Simulation summary

r²SCAN+rVV10 predicts that Ba2ZnSnTe5 [Cmc2_1] has a n(Sn 5p) per atom summed over filled states of 2.2, a n(Te 5s) per atom summed over filled states of 1.9, a centre of gravity of the occupied Te 5s states with respect to the Fermi energy of -10.63 eV, a n(Te 5p) per atom summed over filled states of 4.8 and a centre of gravity of the occupied Te 5p states with respect to the Fermi energy of -2.00 eV.
r2SCAN meta-GGA gives PbC4N6 [Pnma] a n(Pb 6s) per atom summed over filled states of 1.9, an occupied Pb 6s band center relative to the valence band maximum of -5.42 eV, a n(Pb 6p) per atom summed over filled states of 0.9, an occupied Pb 6p band center relative to the valence band maximum of -4.44 eV, a n(C 2p) per atom summed over filled states of 2.1 and an occupied C 2p band center relative to the valence band maximum of -4.79 eV.
r2SCAN meta-GGA predicts that La8CoCu2 [C2/m] has a n(La 5d) per atom summed over filled states of 2.4, a centre of gravity of the occupied La 5d states with respect to the Fermi energy of -1.27 eV, a n(La 4f) per atom summed over filled states of 0.1, a centre of gravity of the occupied La 4f states with respect to the Fermi energy of -0.97 eV, a n(Co 3d) per atom summed over filled states of 7.7 and a centre of gravity of the occupied Co 3d states with respect to the Fermi energy of -1.95 eV.
r²SCAN+rVV10 predicts that Cu2Sb2S5 [C2/m] has a n(Cu 3d) per atom summed over filled states of 9.5, a centre of gravity of the occupied Cu 3d states with respect to the Fermi energy of -2.54 eV, a n(Sb 5s) per atom summed over filled states of 1.8, a centre of gravity of the occupied Sb 5s states with respect to the Fermi energy of -8.72 eV, a n(Sb 5p) per atom summed over filled states of 2.5 and a n(S 3p) per atom summed over filled states of 4.6.
r2SCAN meta-GGA predicts that Ba7Ge6 [Pnma] has a n(Ba 5p) per atom summed over filled states of 6.0, a centre of gravity of the occupied Ba 5p states with respect to the Fermi energy of -13.85 eV, a n(Ge 4s) per atom summed over filled states of 1.6, a centre of gravity of the occupied Ge 4s states with respect to the Fermi energy of -7.54 eV, a n(Ge 4p) per atom summed over filled states of 3.7 and a centre of gravity of the occupied Ge 4p states with respect to the Fermi energy of -1.38 eV.
r2SCAN meta-GGA gives Fe4NiGe2 [R-3m] a n(Ge 4p) per atom summed over filled states of 3.2 and a centre of gravity of the occupied Ge 4p states with respect to the Fermi energy of -4.64 eV.
r2SCAN meta-GGA predicts that CaSn(SO4)2 [P-3m1] has a n(Sn 5s) per atom summed over filled states of 1.9, an occupied Sn 5s band center relative to the valence band maximum of -3.25 eV, a n(Sn 5p) per atom summed over filled states of 0.8, an occupied Sn 5p band center relative to the valence band maximum of -5.47 eV, a n(S 3p) per atom summed over filled states of 1.2 and an occupied S 3p band center relative to the valence band maximum of -6.64 eV.
r2SCAN meta-GGA gives VNi14Si [P4/mmm] a n(V 3d) per atom summed over filled states of 3.9, a centre of gravity of the occupied V 3d states with respect to the Fermi energy of -2.76 eV, a n(Ni 3d) per atom summed over filled states of 8.8, a centre of gravity of the occupied Ni 3d states with respect to the Fermi energy of -2.30 eV, a n(Si 3p) per atom summed over filled states of 3.2 and a centre of gravity of the occupied Si 3p states with respect to the Fermi energy of -5.21 eV.
r2SCAN meta-GGA gives Au2CuGe [P4/mmm] a n(Ge 4p) per atom summed over filled states of 2.8 and a centre of gravity of the occupied Ge 4p states with respect to the Fermi energy of -4.31 eV.
r2SCAN meta-GGA gives Ir3PdGa4 [P4/mmm] a n(Ga 4p) per atom summed over filled states of 2.1 and a centre of gravity of the occupied Ga 4p states with respect to the Fermi energy of -5.37 eV.
r2SCAN meta-GGA gives LiTlMoO4 [Cm] a n(O 2p) per atom summed over filled states of 4.8 and an occupied O 2p band center relative to the valence band maximum of -2.08 eV.
r2SCAN meta-GGA gives CsGaHP3O10 [C2] a n(H 1s) per atom summed over filled states of 0.4, an occupied H 1s band center relative to the valence band maximum of -7.18 eV, a n(P 3p) per atom summed over filled states of 1.1, an occupied P 3p band center relative to the valence band maximum of -5.42 eV, a n(O 2p) per atom summed over filled states of 5.0 and an occupied O 2p band center relative to the valence band maximum of -2.86 eV.
r²SCAN+rVV10 gives In2GeTe6 [C2/c] a n(Te 5s) per atom summed over filled states of 1.8, an occupied Te 5s band center relative to the valence band maximum of -10.84 eV, a n(Te 5p) per atom summed over filled states of 4.2 and an occupied Te 5p band center relative to the valence band maximum of -2.32 eV.
r²SCAN+U gives CaMnIn4O8 [R3m] a n(Mn 3d) per atom summed over filled states of 5.2, a centre of gravity of the occupied Mn 3d states with respect to the Fermi energy of -2.49 eV, a n(In 5s) per atom summed over filled states of 0.6, a centre of gravity of the occupied In 5s states with respect to the Fermi energy of -6.20 eV, a n(In 5p) per atom summed over filled states of 0.7 and a centre of gravity of the occupied In 5p states with respect to the Fermi energy of -4.49 eV.
r2SCAN meta-GGA gives Ba4Ni3CoS8 [Amm2] a n(Ba 5p) per atom summed over filled states of 6.0, a centre of gravity of the occupied Ba 5p states with respect to the Fermi energy of -12.92 eV, a n(Ni 3d) per atom summed over filled states of 8.6, a centre of gravity of the occupied Ni 3d states with respect to the Fermi energy of -2.58 eV, a n(Co 3d) per atom summed over filled states of 7.5 and a centre of gravity of the occupied Co 3d states with respect to the Fermi energy of -2.79 eV.
r2SCAN meta-GGA gives Mg5IrAg [P4/mmm] a n(Ir 5d) per atom summed over filled states of 8.9, a centre of gravity of the occupied Ir 5d states with respect to the Fermi energy of -2.26 eV, a n(Ag 4d) per atom summed over filled states of 9.9 and a centre of gravity of the occupied Ag 4d states with respect to the Fermi energy of -5.35 eV.
r2SCAN meta-GGA predicts that YBiO3 [Pnma] has a n(O 2p) per atom summed over filled states of 5.0 and an occupied O 2p band center relative to the valence band maximum of -2.46 eV.
r²SCAN+rVV10 predicts that TlBi3O4Cl2 [Amm2] has a n(Tl 6s) per atom summed over filled states of 1.9, an occupied Tl 6s band center relative to the valence band maximum of -2.84 eV, a n(Tl 6p) per atom summed over filled states of 0.7, an occupied Tl 6p band center relative to the valence band maximum of -3.05 eV, a n(Bi 6s) per atom summed over filled states of 1.7 and an occupied Bi 6s band center relative to the valence band maximum of -8.88 eV.
r²SCAN+rVV10 predicts that C7H12N2O6 [P2_1] has a n(N 2p) per atom summed over filled states of 4.1 and an occupied N 2p band center relative to the valence band maximum of -6.73 eV.
r2SCAN meta-GGA gives CaSc2Zr3N6 [C2/m] a n(Sc 3d) per atom summed over filled states of 1.5, a centre of gravity of the occupied Sc 3d states with respect to the Fermi energy of -3.81 eV, a n(Zr 4d) per atom summed over filled states of 2.2, a centre of gravity of the occupied Zr 4d states with respect to the Fermi energy of -4.37 eV, a n(N 2p) per atom summed over filled states of 4.3 and a centre of gravity of the occupied N 2p states with respect to the Fermi energy of -4.30 eV.
r2SCAN meta-GGA gives Sr2Ag2AsP [P-6m2] a n(Ag 4d) per atom summed over filled states of 9.8, an occupied Ag 4d band center relative to the valence band maximum of -5.53 eV, a n(As 4s) per atom summed over filled states of 1.7, an occupied As 4s band center relative to the valence band maximum of -11.29 eV, a n(As 4p) per atom summed over filled states of 4.7 and an occupied As 4p band center relative to the valence band maximum of -2.80 eV.
r2SCAN meta-GGA gives Sr5RhAu2 [C2/c] a n(Rh 4d) per atom summed over filled states of 9.2, a centre of gravity of the occupied Rh 4d states with respect to the Fermi energy of -1.57 eV, a n(Au 5d) per atom summed over filled states of 9.9 and a centre of gravity of the occupied Au 5d states with respect to the Fermi energy of -4.62 eV.
r²SCAN+rVV10 gives C6H6BrNO [P2_1/c] a n(N 2p) per atom summed over filled states of 2.5, an occupied N 2p band center relative to the valence band maximum of -7.00 eV, a n(Br 4p) per atom summed over filled states of 5.0 and an occupied Br 4p band center relative to the valence band maximum of -2.61 eV.
r2SCAN meta-GGA gives Rh2CrSn [P4/mmm] a n(Sn 5p) per atom summed over filled states of 2.6 and a centre of gravity of the occupied Sn 5p states with respect to the Fermi energy of -4.37 eV.